DFT results

At the hybrid DFT (HSE06) level, Co2Fe2PdPtNi2 [P2/m] shows a calculated energy band gap of 0.00 eV. At the hybrid DFT (HSE06) level, InGaP2 [R3m] shows a calculated energy band gap of 1.59 eV. As measured, Ga0.5In0.5P (alloy, F-43m) has a band gap of 1.98 eV. According to hybrid DFT (HSE06), Na2AgAsS4 [I-4] has a calculated energy band gap of 2.14 eV. At the hybrid DFT (HSE06) level, Cu2Ga2TeSe3 [C2] shows a calculated energy band gap of 1.31 eV.